Simulation summary

MnNi3Rh4 in Pmma by r2SCAN → Bader volume averaged over Mn sites 9.8 Å3, Bader volume averaged over Ni sites 10.7 Å3, Bader volume averaged over Rh sites 15.0 Å3